Calculated properties

formula; space group; functional; conventional cell volume [Å³]; number of atoms in the cell
K3NaAu2As2; Pm; GGA-PBEsol; 218.3; 8